Computed values

compound  space group  system  theory  remark  result
Mg2SiO4  Fd-3m  Mg vacancy (VMg), under the most favorable growth conditions for the defect  r²SCAN with HSE06 band edges  -  formation energy (charge +2, Fermi level at VBM) 4.16 eV; formation energy (charge -1, Fermi level at VBM) 5.29 eV; formation energy (charge -2, Fermi level at VBM) 8.01 eV
orthorhombic BiTaO4  -  Ta-on-Bi antisite (TaBi), under the most favorable growth conditions for the defect  r²SCAN with HSE06 band edges  -  formation energy (charge +2, Fermi level at VBM) -3.27 eV; formation energy (charge -1, Fermi level at VBM) 7.48 eV; formation energy (charge -2, Fermi level at VBM) 11.17 eV
ScAl3C3  P63/mmc  Sc-on-Al antisite (ScAl), Wyckoff 4f, x = 1/3, y = 2/3, z = 0.63, chemical potentials most favourable to this defect  r²SCAN with HSE06 band edges  -  formation energy (charge 0, Fermi level at VBM) 0.86 eV; formation energy (charge -1, Fermi level at VBM) 1.91 eV; formation energy (charge -2, Fermi level at VBM) 3.01 eV
La3SbS6  Cmc21  La vacancy (VLa), 8b position, fractional coordinates 0.19, 0.4, 0.08, optimal growth conditions for forming the defect  r²SCAN+rVV10 with HSE06 band edges  -  formation energy (charge -1, Fermi level at VBM) 3.32 eV; formation energy (charge -3, Fermi level at VBM) 4.64 eV
MgZn2Te3  Cc  Mn on Mg's site, in the growth that favours it most  r²SCAN+rVV10 with HSE06 band edges  -  formation energy (charge -1, Fermi level at VBM) 2.71 eV; formation energy (charge -2, Fermi level at VBM) 6.05 eV
Ge(TeO3)2  P21/c  Cl replacing O (ClO), 4e site at (0.19, 0.09, 0.24), most favorable growth conditions for the defect  r²SCAN with HSE06 band edges  -  formation energy (charge +1, Fermi level at VBM) -0.92 eV; formation energy (charge 0, Fermi level at VBM) 2.21 eV; formation energy (charge -1, Fermi level at VBM) 6.31 eV
Na2CuH3  Cmce  Cu-on-Na antisite (CuNa), at (0, 0.05, 0.15), Wyckoff 8f, μi from equilibrium with the crystal's decomposition phases  r²SCAN with HSE06 band edges  -  formation energy (charge +2, Fermi level at VBM) 1.15 eV; formation energy (charge +1, Fermi level at VBM) 0.76 eV; formation energy (charge 0, Fermi level at VBM) 1.12 eV; formation energy (charge -1, Fermi level at VBM) 4.72 eV; formation energy (charge -2, Fermi level at VBM) 7.20 eV
ZnTi(BO3)2  P21/c  Ti-on-Zn antisite (TiZn), under the most favorable growth conditions for the defect  r²SCAN with HSE06 band edges  further charges may be stable  formation energy (charge +2, Fermi level at VBM) -6.52 eV; formation energy (charge +1, Fermi level at VBM) -3.49 eV
spinel Sn3N4  Fd-3m  Sn vacancy (VSn), 16d site (0.5, 0.5, 0.5), in equilibrium with the host's decomposition products  r²SCAN with HSE06 band edges  further charges may be stable  formation energy (charge -2, Fermi level at VBM) 10.61 eV; formation energy (charge -3, Fermi level at VBM) 12.37 eV
HgRh2Se4  Fd-3m  Hg vacancy, in the growth that favours it most  r²SCAN with HSE06 band edges  further charges may be stable  formation energy (charge -1, Fermi level at VBM) 1.59 eV; formation energy (charge -2, Fermi level at VBM) 2.19 eV
Ta2Ni3S8  Pbam  native S interstitial (S_i), under the most favorable growth conditions for the defect  r²SCAN with HSE06 band edges  -  formation energy (charge +2, Fermi level at VBM) 0.08 eV; formation energy (charge +1, Fermi level at VBM) 0.65 eV; formation energy (charge 0, Fermi level at VBM) 0.99 eV
magnesite (MgCO3)  -  Zn replacing Mg (ZnMg), under the most favorable growth conditions for the defect  r²SCAN with HSE06 band edges  further charges may be stable  formation energy (charge 0, Fermi level at VBM) 0.08 eV
Mg3Te2Se  Cc  Al replacing Mg (AlMg), 4a site (0.01, 0.24, 0.52), most favorable growth conditions for the defect  r²SCAN+rVV10 with HSE06 band edges  -  formation energy (charge +1, Fermi level at VBM) -1.56 eV; formation energy (charge -1, Fermi level at VBM) 4.13 eV
Rb2SbB3O8  P21/c  Rb vacancy, site 4e at 0.25 0.1 0.02, in the growth that favours it most  r²SCAN with HSE06 band edges  further charges may be stable  formation energy (charge 0, Fermi level at VBM) 1.56 eV; formation energy (charge -1, Fermi level at VBM) 3.27 eV
Zn5Se4S  R3m  S vacancy, in the growth that favours it most  r²SCAN with HSE06 band edges  further charges may be stable  formation energy (charge +2, Fermi level at VBM) -0.58 eV; formation energy (charge +1, Fermi level at VBM) 1.14 eV; formation energy (charge 0, Fermi level at VBM) 1.99 eV; formation energy (charge -1, Fermi level at VBM) 4.35 eV; formation energy (charge -2, Fermi level at VBM) 6.55 eV
Na2BeB2O5  C2/c  Si replacing B (SiB), under the most favorable growth conditions for the defect  r²SCAN with HSE06 band edges  -  formation energy (charge +1, Fermi level at VBM) -2.56 eV; formation energy (charge 0, Fermi level at VBM) 2.46 eV; formation energy (charge -1, Fermi level at VBM) 6.79 eV